DFT results

[phonons alone in r2SCAN, at 300 K] Sc5Se6 (C2/m, no. 12): r2SCAN electron mean free path at 300 K, including any spin-orbit correction = 5.1 nm, ρ_ph(300 K) from r2SCAN with any SOC correction = 35.41 μΩ·cm